Formula  Space group  Case  Theory  Result
PbAt<sub>2</sub>  -  sheet, bilayer, one layer rotated by 180°, At directly above At  rev-vdW-DF2  bilayer binding energy 0.123 J m-2
CdGeAsP  Cc, No. 9  -  r2SCAN  largest phonon frequency in the Brillouin zone 379 cm^-1; maximum ω<sub>LO</sub>(Γ) 379 cm^-1; DOS-weighted average phonon frequency ω<sub>av</sub> 189 cm^-1; Debye temperature from the mean lattice vibrational frequency 362 K; largest phonon band gap 29 cm^-1; zero-point vibrational energy (ZPVE) 35.1 meV atom⁻¹
NiRuIr<sub>2</sub>  P4/mmm, No. 123  -  r2SCAN  Ru quadrupolar coupling constant C<sub>Q</sub> (absolute value) 15.7 MHz; max. NQR freq. (Ru) 4.70 MHz
pentatungsten trisilicide  C2/c, No. 15  Zr<sub>W</sub> (15-fold site), substituted fraction x = 1/20  r²SCAN+SOC  density of states within about 0.4 eV of the Fermi energy 0.489 states/eV per atom
CuAu<sub>4</sub>ZnAl<sub>2</sub>  R-3m, No. 166  -  r2SCAN  elastic tensor component C<sub>11</sub> 211 GPa; elastic tensor component C<sub>12</sub> 125 GPa; elastic tensor component C<sub>13</sub> 105 GPa; elastic tensor component C<sub>33</sub> 223 GPa; elastic tensor component C<sub>44</sub> 25.4 GPa; elastic tensor component C<sub>14</sub> -26.1 GPa
Hf<sub>3</sub>Nb<sub>3</sub>N<sub>4</sub>O<sub>6</sub>  Amm2, No. 38  -  PBEsol+DMFT  highest long-lived on-site d-electron moment in the paramagnetic (PM) phase 0.339 μB; instantaneous d-shell moment (maximum over sites) 1.575 μB; QP mass enhancement 1.248
Ca<sub>2</sub>Ag<sub>3</sub>AsO<sub>6</sub>  C2/m, No. 12  electrons  r²SCAN + SOC  S at carrier concentration 1e+18 cm⁻³ and T = 300 K -412 μV/K; S at carrier concentration 1e+19 cm⁻³ and T = 300 K -221 μV/K; S at carrier concentration 1e+20 cm⁻³ and T = 300 K -74 μV/K
α-strontium carbodiimide  -  holes  r²SCAN + SOC  peak thermoelectric power factor per relaxation time at room temperature for a thermopower magnitude of 100 μV/K or more 13 ×10¹⁰ W/(m K² s)
VMnRh2  P4/mmm  -  r2SCAN  logarithmic derivative of the magnetic moment with respect to volume 1.78; inverse volume compressibility 173 GPa
MgCrB<sub>4</sub>  Pbam, No. 55  -  r2SCAN  first-neighbor distance r(B–B) 1.71 Å; NN Cr–B separation 2.22 Å; NN Mg–B separation 2.51 Å
BaPd<sub>3</sub>Ga<sub>2</sub>  P6/mmm, No. 191  -  PBEsol+DMFT  highest long-lived on-site d-electron moment in the paramagnetic (PM) phase 0.010 μB; instantaneous d-shell moment (maximum over sites) 0.649 μB; QP mass enhancement 1.010
SrCaSi  P4/nmm  -  r²SCAN shifted to the HSE06 gap  refractive index at 589 nm (E ⊥ c) 3.99; refractive index n<sub>c</sub> at 589 nm 4.97
CaHgO<sub>2</sub>  C2/m, No. 12  -  HSE06  Voigt–Reuss–Hill shear modulus 20.40 GPa; E<sub>VRH</sub> 55.96 GPa; Poisson's ratio (Voigt–Reuss–Hill average) 0.371; aggregate compressional wave velocity V<sub>P</sub> 3.923 km s⁻¹; shear sound speed (polycrystalline) 1.774 km s⁻¹; θ<sub>D</sub>^el 229.6 K
aluminium nitride  -  Zr<sub>Al</sub>–O<sub>N</sub> complex  PBE0  E<sub>b</sub> (positive if bound) for O<sub>N</sub> (q = +1) + Zr<sub>Al</sub> (q = +1) -> (O<sub>N</sub>-Zr<sub>Al</sub>) (q = +2) -0.55 eV; E<sub>b</sub> (positive if bound) for O<sub>N</sub> (q = +1) + Zr<sub>Al</sub> (q = 0) -> (O<sub>N</sub>-Zr<sub>Al</sub>) (q = +1) 0.43 eV; E<sub>b</sub> (positive if bound) for O<sub>N</sub> (q = +1) + Zr<sub>Al</sub> (q = -1) -> (O<sub>N</sub>-Zr<sub>Al</sub>) (q = 0) 1.25 eV; E<sub>b</sub> (positive if bound) for O<sub>N</sub> (q = -1) + Zr<sub>Al</sub> (q = 0) -> (O<sub>N</sub>-Zr<sub>Al</sub>) (q = -1) 1.58 eV; E<sub>b</sub> (positive if bound) for O<sub>N</sub> (q = -1) + Zr<sub>Al</sub> (q = -1) -> (O<sub>N</sub>-Zr<sub>Al</sub>) (q = -2) 1.49 eV
AuGaTe<sub>2</sub>  I-42d, No. 122  in the unit cell of AuAlTe<sub>2</sub>  PBEsol  lowest zone-centre optic mode frequency (negative when imaginary) 24.21 cm^-1
Ag<sub>2</sub>CuAsTe<sub>4</sub>  I-4, No. 82  -  r²SCAN+rVV10  volume 29.2 A^3/atom